Computed values

PET-OMAD-S (machine-learned potential) run on lead fluoride (Fm-3m) finished: unit-cell volume = 205.3 Å³, number of atoms in the cell = 12
DFT (PBEsol) run on LaAuO (R-3m) finished: unit-cell volume (hexagonal axes, 18 atoms) = 368.9 Å³
DFT (r2SCAN) run on Na7Ga2P5 (P21/m) finished: unit-cell volume = 566.2 Å³, number of formula units Z = 2
hybrid DFT (HSE06) run on A15 niobium-tin finished: unit-cell volume (8 atoms) = 147.4 Å³
DFT (PBEsol) run on Sc2InN3 (P-3m1) finished: unit-cell volume = 69.68 Å³, number of atoms in the cell = 6
DFT (r2SCAN) run on SrMnRuO5 (C2) finished: unit-cell volume = 409.9 Å³, number of formula units Z = 4, volume per atom = 12.81 Å³
MACE-MPA-0+D3(BJ) (machine-learned potential) run on ZnSnO3 (C2/m) finished: unit-cell volume (20 atoms) = 249.4 Å³, volume per atom = 12.47 Å³
DFT (PBEsol) run on KLaTa2O6 (P4/mmm) finished: unit-cell volume (Z = 1) = 129.3 Å³
r2SCAN+D4 run on Cu2ZrBr3Cl3 (R3) finished: unit-cell volume (hexagonal axes, Z = 3) = 679.6 Å³
DFT (PBE) run on HfTi3O8 (C2/m) finished: unit-cell volume (24 atoms) = 268.4 Å³, volume per atom = 11.18 Å³
DFT (r2SCAN) run on AcAl2 (P6/mmm) finished: unit-cell volume (Z = 1) = 84.30 Å³
SevenNet-l3i5 (machine-learned potential) run on InFe3O6 (R3) finished: unit-cell volume (hexagonal axes, 30 atoms) = 336.2 Å³
DFT (r2SCAN) run on Na2LuWO4(PO4) (Ibca) finished: unit-cell volume (104 atoms) = 1459 Å³, volume per atom = 14.03 Å³
SevenNet-0 (machine-learned potential) run on tantalum pentoxide (C2/m) (remark: doubtful: it relaxed to a cell whose proportions differ from the given one's by over 8%) finished: unit-cell volume (Z = 2) = 264.2 Å³, volume per atom = 18.87 Å³
DFT (r2SCAN) run on CuCrSnSe4 (Imma) finished: unit-cell volume = 618.8 Å³, number of formula units Z = 4
HISS run on V6SnGe (Pm-3) finished: unit-cell volume = 110.6 Å³, number of formula units Z = 1
rev-vdW-DF2 run on Mo4Se5Te3 (Pm) finished: unit-cell volume = 269.2 Å³, number of atoms in the cell = 12
hybrid DFT (HSE06) run on BaZrSe3 (Cmmm) finished: unit-cell volume (20 atoms) = 578.1 Å³
rev-vdW-DF2 run on PbZn3Te4 (P-43m) finished: unit-cell volume (8 atoms) = 272.7 Å³
PET-MAD-S 1.6 (machine-learned potential) run on Sr2Sc (R-3m) finished: unit-cell volume (hexagonal axes) = 361.5 Å³, number of atoms in the cell = 9
hybrid DFT (HSE06) run on Pb6SSe5 (C2/m) finished: unit-cell volume (24 atoms) = 692.9 Å³
r2SCAN+rVV10 run on RbHgS (C2/c) finished: unit-cell volume (24 atoms) = 837.8 Å³
DFT (PBEsol) run on Hf2TaNbB8 (Pmmm) finished: unit-cell volume = 112.6 Å³, number of atoms in the cell = 12, volume per atom = 9.380 Å³
PET-MAD-S 1.6 (machine-learned potential) run on Ga2AlB2As5 (R3m) finished: unit-cell volume (hexagonal axes, Z = 6) = 1141 Å³
DFT (LDA) run on Na2CdSnS4 (C2) finished: unit-cell volume (Z = 2) = 402.1 Å³, volume per atom = 25.13 Å³
DFT (PBEsol) run on MnFeCo (P3m1) (remark: doubtful) finished: unit-cell volume = 30.22 Å³, number of formula units Z = 1
DFT (r2SCAN) run on CaLiGa3 (I-4m2) finished: unit-cell volume (Z = 2) = 193.7 Å³
MACE-MPA-0 (machine-learned potential) run on ZnCSe3 (R-3c) finished: unit-cell volume (hexagonal axes, 30 atoms) = 648.5 Å³
DFT (PBE) run on zincblende magnesium sulfide finished: unit-cell volume (8 atoms) = 185.2 Å³
TM run on WCr2PtN (P4/mmm) finished: unit-cell volume (Z = 1) = 61.24 Å³, volume per atom = 12.25 Å³
DFT (r2SCAN) run on Sc6GaTe3S2 (C2/m) finished: unit-cell volume = 529.4 Å³, number of atoms in the cell = 24
PBE+D3(BJ) run on MnBiInTe4 (R3m) finished: unit-cell volume (hexagonal axes, Z = 3) = 612.4 Å³